## UNbO5 in P2221
r2SCAN+U results
mean atomic volume: 14.2 Å^3/atom

## Si3GeO8 in I-42m
rev-vdW-DF2 results
mean atomic volume: 11.0 Å^3/atom

## ZnAu2F12 in C2/c
DFT-r2SCAN results
mean atomic volume: 13.1 Å^3/atom

## RbAlSiO4 in Pna21
DFT-r2SCAN results
mean atomic volume: 15.3 Å^3/atom